orthorhombic Br (space group Immm)
functional: DFT (LDA)
unit cell volume (2 atoms): 53.06 Å³

SrYPt2 (space group Cmcm)
functional: DFT-PBE
unit cell volume: 397.3 Å³
number of formula units Z: 4

θ-Al2O3 (space group C2/m)
functional: SevenNet-l3i5 (machine-learned potential)
unit cell volume: 192.9 Å³
number of atoms in the cell: 20

yavapaiite-type BaGeP2O8 (space group C2/m)
functional: DFT-r2SCAN
unit cell volume (24 atoms): 313.0 Å³

Au2Bi2O2SSe (space group P4mm)
functional: rev-vdW-DF2
unit cell volume (Z = 1): 147.6 Å³
volume per atom: 18.45 Å³

Sc5S7 (space group C2/m)
functional: DFT-PBEsol
unit cell volume (Z = 2): 445.9 Å³

Al8SiO14 (space group Pmc21)
functional: r²SCAN+rVV10
unit cell volume: 515.2 Å³
number of formula units Z: 2

K2MnI6 (space group Fm-3m)
functional: DFT-HSE06
unit cell volume (36 atoms): 1459 Å³
volume per atom: 40.54 Å³

rock-salt ScP (space group Fm$\bar{3}$m)
functional: LDA+SOC
unit cell volume (Z = 4): 140.6 Å³
volume per atom: 17.57 Å³

trigonal indium scandium nitride InScN$_2$ (space group P3m1)
functional: DFT-PBE
unit cell volume (4 atoms): 60.82 Å³

SiIF₅ (space group Cm, no. 8)
functional: r²SCAN+D4
unit cell volume: 262.5 Å³
number of formula units Z: 2

tetragonal Mg-Ag-In compound Mg$_4$Ag$_3$In (space group P4/mmm)
functional: DFT-HSE06
unit cell volume: 155.6 Å³
number of atoms in the cell: 8
volume per atom: 19.45 Å³

hexagonal vanadium nickel silicide VNiSi (space group P$\bar{6}$2m)
functional: DFT-r2SCAN
unit cell volume (Z = 3): 109.7 Å³

Sn2SiGe7C10 (space group C2)
functional: DFT-PBE
unit cell volume: 514.9 Å³
number of formula units Z: 2
volume per atom: 12.87 Å³

trigonal Nb$_2$Si$_3$C$_5$ (space group P3m1)
functional: DFT-HSE06
unit cell volume (10 atoms): 118.2 Å³

rhombohedral cesium lanthanum telluride CsLaTe$_2$ (space group R3m)
functional: DFT-PBEsol
unit cell volume (hexagonal axes): 502.4 Å³
number of formula units Z: 3
volume per atom: 41.87 Å³

rhombohedral Ti-Mo-Be compound TiMo$_2$Be$_9$ (space group R$\bar{3}$m)
functional: DFT-r2SCAN
unit cell volume (hexagonal axes): 353.9 Å³
number of formula units Z: 3

Sn2HgN2 (space group P4mm)
functional: PET-OMAD-S (machine-learned potential)
unit cell volume: 98.17 Å³
number of atoms in the cell: 5

orthorhombic MgCd$_3$S$_3$Se (space group Pmm2)
functional: DFT-r2SCAN
unit cell volume: 204.0 Å³
number of formula units Z: 1

hexagonal indium gallium antimonide InGa$_2$Sb$_3$ (space group P6$_3$mc)
functional: DFT-r2SCAN
unit cell volume (Z = 2): 372.0 Å³

PtSbAs (space group Pnma)
functional: DFT (LDA)
unit cell volume: 254.9 Å³
number of atoms in the cell: 12

orthorhombic YB$_2$C (space group Pbam)
functional: DFT-r2SCAN
unit cell volume (Z = 4): 172.2 Å³

LiSiBO4 (space group I-4)
functional: r²SCAN+rVV10
unit cell volume: 130.2 Å³
number of atoms in the cell: 14
volume per atom: 9.300 Å³

monoclinic cesium iron titanium oxide Cs$_2$FeTiO$_4$ (space group C2)
functional: r²SCAN+U
unit cell volume: 361.4 Å³
number of formula units Z: 2

tetragonal Mg$_2$BC$_2$ (space group I4/mmm)
functional: DFT-r2SCAN
unit cell volume: 115.2 Å³
number of formula units Z: 2

triclinic SnGeSb$_4$Se$_8$ (space group P1)
functional: DFT-PBE
unit cell volume (14 atoms): 421.4 Å³

TaRu2 (space group P-3m1)
functional: DFT-r2SCAN
unit cell volume (6 atoms): 90.06 Å³

trigonal Co-Al compound Co$_2$Al$_3$ (space group P$\bar{3}$m1)
functional: optB88-vdW
unit cell volume (Z = 1): 67.96 Å³

trigonal Ga$_3$BP$_3$Sb (space group P3m1)
functional: DFT-HSE06
unit cell volume (Z = 1): 159.9 Å³

PbGa2O5 (space group Cmcm)
functional: DFT-r2SCAN
unit cell volume: 399.0 Å³
number of formula units Z: 4

CaFe4(AsO4)2(SO4)4 (space group P1)
functional: r²SCAN+rVV10
unit cell volume: 446.6 Å³
number of formula units Z: 1
volume per atom: 12.76 Å³

Na2La4Ta2S11O (space group P1)
functional: DFT-r2SCAN
unit cell volume (Z = 1): 455.2 Å³